Calculations on K2VGe3O9 [P63/m, #176] with DFT-r2SCAN yield a magnetic moment of 0.00 μB per formula unit.
With DFT-r2SCAN, we obtain for Zr2Fe3Ru [P63/mmc, #194] a total spin moment of 6.20 μB per formula unit.
With DFT-r2SCAN, we obtain for Mg3CoCr8O16 [Cm] (remark: another spin order may be lower) a net moment of 3.00 μB/formula unit.
With MS2, we obtain for Heusler Pd2TiIn a net moment of 0.00 μB/formula unit.
Calculations on Nb3Cr8Si8 [Pnma, #62] with DFT-r2SCAN yield a net magnetisation of 0.00 μB per formula unit.
With r2SCAN+rVV10, we obtain for CsLaY2F10 [I4/mmm, #139] a net moment per formula unit of 0.00 μB.
With r2SCAN+rVV10, we obtain for NaCaSnON [R3m, #160] a total spin moment of 0.00 μB per formula unit.
With PBEsol+SOC, we obtain for Hf4MnFe3 [P4/mmm, #123] a total magnetic moment per formula unit of 0.00 μB.
Calculations on BaPt [Cmcm, #63] with DFT-r2SCAN yield a total spin moment of 0.00 μB per formula unit.
Calculations on Li2ZnTiO4 [Pmn21, #31] with r2SCANh yield a total spin moment per formula unit of 0.00 μB.
Calculations on Ni2FeCl6 [P-31m] with DFT-PBE yield a magnetic moment per formula unit of 0.00 μB.
Calculations on BaSrPdTeO6 [I-4, #82] with DFT-r2SCAN yield a total magnetic moment of 0.00 μB/formula unit.
With r2SCAN+U, we obtain for SrLa3Ni2O8 [Amm2, #38] (remark: the magnetic order is undecided) a magnetic moment per formula unit of 3.00 μB.
With DFT-r2SCAN, we obtain for Hf9Zr12N22 [P3m1] a total magnetic moment per formula unit of 0.00 μB.
Calculations on ZrS2 [P63mc] with r2SCAN+D4 yield a net moment of 0.00 μB/formula unit.
With r2SCAN+rVV10, we obtain for Sc2TeI2 [R-3m, #166] a total magnetic moment per formula unit of 0.00 μB.